r2SCAN+rVV10 predicts that Sb2F5 (Pnnm) has a volume of the unit cell (Z = 4) of 441.6 Å³.